Calculated properties

## In$_{3}$NP$_{2}$ (space group Imm2)
DFT (r2SCAN) results
elastic Debye temperature: 320.9 K

## C$_{7}$H$_{8}$IN (space group P2$_{1}$2$_{1}$2$_{1}$)
r2SCAN+rVV10 results
electrons per atom (filled shells, C 2p): 2.8
band centre from the valence band top (filled shells, C 2p): -5.11 eV
electrons per atom (filled shells, H 1s): 0.6
band centre from the valence band top (filled shells, H 1s): -6.09 eV
electrons per atom (filled shells, N 2p): 4.0
band centre from the valence band top (filled shells, N 2p): -5.64 eV

## Al$_{5}$As$_{2}$PSe$_{3}$ (space group Pmm2)
DFT (r2SCAN) results
powder d: 14.3 pm/V
largest d with pump and harmonic polarised alike: 19.6 pm/V
Miller ratio: 0.084 pm/V

## K$_{2}$CuP$_{2}$O$_{7}$ (space group P$\bar{4}$2$_{1}$m)
r2SCAN+U results
Neel temperature: 12 K
mean field temperature: 30 K
Curie Weiss temperature: -30 K
magnon bandwidth: 15 meV
fastest magnon speed: 9.4 km/s

## Nd(SO4)(OH) (space group P21/c), N on O's site, site 4e at 0.2 0.07 0.95, in the growth that favours it most
r2SCAN with HSE06 band edges results
formation energy with Fermi level at valence band top (charge +3): -0.85 eV
formation energy with Fermi level at valence band top (charge +1): 1.59 eV
formation energy with Fermi level at valence band top (charge 0): 3.44 eV
formation energy with Fermi level at valence band top (charge -1): 6.26 eV

## amorphous N$_{31}$Ti$_{69}$
DFT (r2SCAN) results
remark: a learned potential made the glass; some cells are partly ordered; not converged
thermopower at 300 K: -0.2 μV/K

## CaZrN2 (space group R-3m), at 600 K
DFT (r2SCAN) results
cubic forces at classical thermal displacements percent of harmonic: 17
four phonon percent of heat carrying phonons scattering: 15
tunnelling percent of conductivity: 7

## GeTiSe3 (space group R-3)
rVV10 results
density of states within about 0.2 eV of the Fermi level: 0.581 states/eV per atom
spin polarisation near the Fermi level: 47.45 %
largest spin moment on one atom: 0.244 μB

## AgHg$_{2}$InTe$_{4}$ (space group I$\bar{4}$2m), Sb at the Te position, 1 in 16
DFT (r2SCAN) results
lattice constant a: 6.558 Å
lattice constant c: 12.91 Å
mean distance from the doped site to its 4 nearest neighbours: 2.737 Å
change in volume per atom: -0.511 %

## Hf$_{2}$Ir$_{5}$Ge (space group Pbam)
DFT (r2SCAN) results
field gradient's asymmetry (Hf): 0.03
field gradient Vzz (Ge): -6.09 ×10²¹ V/m²
field gradient's asymmetry (Ge): 0.86

## Hf2CrB2 (space group P4/mbm)
DFT (r2SCAN) results
largest spin moment within a sphere: 1.84 μB
best other order less best altermagnet: -142 meV per magnetic atom

## W (space group Pm-3n), (110) surface, 15.1 Å film
DFT (r2SCAN) results
surface energy: 3.87 J/m2
observed: W (Im-3m): mean surface energy 2.8 J/m² (crystal-vapor)

## Al$_{5}$C$_{3}$N (space group P6$_{3}$mc), interstitial N
r2SCAN with HSE06 band edges results
remark: further charges may be stable
unpaired electrons (charge 0): 1
unpaired electrons (charge -1): 0.00

## Fm-3m NiSi2(111) on P63/mmc Hf(0001)
r2SCAN+rVV10 results
work of separation: 3.81 J/m²
shortest distance across: 2.55 Å
contact potential: -0.16 eV

## C13H10Br2N2O (space group C2/c)
r2SCAN+rVV10 results
electron effective mass: 2.30 m_e

## Cu$_{2}$ZnSiTe$_{2}$Se$_{2}$ (space group C2)
DFT (r2SCAN) results
electronic permittivity by r2SCAN: 9.77

## Co$_{2}$PdP (space group Cmcm)
DFT (r2SCAN) results
formation energy: -0.31 eV/atom

## LaYTa2O8 (space group P2), +2.4% biaxial strain in the (001) plane, other dimensions held
DFT (r2SCAN) results
lowest optical phonon at the zone centre (negative if imaginary): 63.66 cm⁻¹
mean electronic relative permittivity: 4.273
long-wavelength refractive index (mean over directions): 2.067

## Ca2RuTaO6 (space group C2/m)
MACE-MPA-0 (machine-learned potential) results
remark: without LO-TO splitting
highest zone-center phonon: 757 cm-1

## La$_{3}$Zn$_{4}$Ga$_{4}$ (space group Immm)
DFT (r2SCAN) results
bulk modulus: 72 GPa

## Au$_{8}$In$_{2}$Ge (space group Immm)
DFT (r2SCAN) results
volume: 19.1 Å³/atom

## Ba2MnAs2 (space group Ibam)
r2SCAN+rVV10 results
largest spin moment within a sphere: 4.03 μB

## W$_{3}$Pt (space group Pm$\bar{3}$n), -1% biaxial strain in the (001) plane
DFT (r2SCAN) results
density: 19.96 g/cm³
mean distance to the nearest neighbour: 2.563 Å
shortest distance from Pt to its first shell of neighbours: 2.776 Å
longest distance from Pt to its first shell of neighbours: 2.809 Å
strain normal to the (001) plane: 0.574 %

## Y3S2 (space group R-3m)
DFT (r2SCAN) results
lowest optical phonon at the zone centre (negative if imaginary): 96.01 cm⁻¹

## MnRhGe(101) slab (space group Pnma)
DFT (r2SCAN) results
surface energy: 1.41 J/m2

## CsNi$_{2}$F$_{6}$ (space group Fd$\bar{3}$m)
DFT (r2SCAN) results
formation energy: -2.40 eV/atom

## VFe$_{2}$Zn (space group P4/mmm)
r2SCAN with spin–orbit coupling results
magnetic anisotropy constant: -1.12 MJ/m³
magnetic anisotropy energy: -0.12 meV per magnetic atom

## LaGaBi2 (space group P6/mmm)
r2SCAN+rVV10 results
remark: metallic, and in good metals electrons carry most of the heat
bulk over shear modulus: 1.71
longitudinal sound speed: 3.43 km/s
transverse sound speed: 1.97 km/s
mean sound speed: 2.19 km/s
Debye temperature: 212 K
minimum lattice thermal conductivity: 0.43 W/(m K)

## Co$_{4}$Ni$_{4}$Ir (space group C2/m)
DFT (r2SCAN) results
site moments (Ir): 0.76 μB

## Rb$_{2}$Sc$_{2}$TiS$_{6}$ (space group C2/m)
r2SCAN+rVV10 results
hole mass (along b): 0.41 m_e
hole mass (along a): 0.43 m_e
hole mass (normal to the ab plane): 26 m_e

## Sr$_{2}$AlSbO$_{5}$ (space group P4/nmm)
DFT (r2SCAN) results
density: 4.62 g/cm³
energy above competing phases: 126 meV/atom
cohesive energy: 5.32 eV/atom

## PbSnBrCl$_{3}$ (space group Cmcm)
r2SCAN+rVV10 results
hole density of states mass: 4.3 m_e
effective density of valence states at 300 K: 2.2e+20 per cm³
distance to the next valence band: 0.42 eV